DFT results

1. AlNbO4 (#216): SCAN unit cell volume 572.4 Å³, number of formula units Z 4, volume per atom 23.85 Å³
2. NaLi11Cu5AgSn6 (P3m1): r²SCAN conventional cell volume 386.2 Å³, number of atoms in the cell 24
3. orthorhombic KCN (#59): r2SCAN+rVV10 volume of the conventional unit cell (6 atoms) 131.5 Å³, volume per atom 21.92 Å³
4. Cd2Sn2SSe2Te (#25): DFT-LDA conventional cell volume 194.0 Å³, number of atoms in the cell 8
5. Y4BiSb3 (#65): r²SCAN unit cell volume (16 atoms) 485.6 Å³
6. Mo2SnS2Se4 (#156): rVV10 unit cell volume (9 atoms) 202.7 Å³
7. Ag2BiCuO4 (#1): r²SCAN unit cell volume (Z = 1) 114.3 Å³, volume per atom 14.29 Å³
8. W3MoS7O (#6): r2SCAN+D3(BJ) volume of the conventional unit cell 207.9 Å³, number of atoms in the cell 12
9. ZnAl2S4 (#111): GGA-PBEsol cell volume 140.9 Å³, number of formula units Z 1
10. La3Bi5O12 (#2): r2SCAN+U unit-cell volume (Z = 2) 722.8 Å³
11. HfTi2V6Mn3 (Immm): r²SCAN unit cell volume (24 atoms) 326.5 Å³, volume per atom 13.61 Å³
12. TaNb2Cr2N5 (#44): GGA-PBEsol cell volume V 195.5 Å³, number of formula units Z 2
13. Tl2GeAs2 (#72): r2SCAN+rVV10 unit cell volume (20 atoms) 548.2 Å³
14. PbFCl-type ZrOS: r2SCAN+D4 cell volume V (Z = 2) 82.08 Å³
15. Mo2Co3Cu (P-6m2): r²SCAN volume of the unit cell 76.10 Å³, number of formula units Z 1
16. LaIr2P2 (#129): r²SCAN conventional cell volume (Z = 2) 169.9 Å³